Calculations on Rb2AgTaS4 (Fddd, orthorhombic) with an optimally tuned hybrid (PBE-based, with a spin-orbit correction) yield an excess of the minimum direct energy gap over E_g as predicted by the optimally tuned hybrid of 0.00 eV. With an optimally tuned hybrid (PBE-based, with a spin-orbit correction), we obtain for monoclinic Bi2O3 an excess of the minimum direct energy gap over E_g as predicted by the optimally tuned hybrid of 0.18 eV.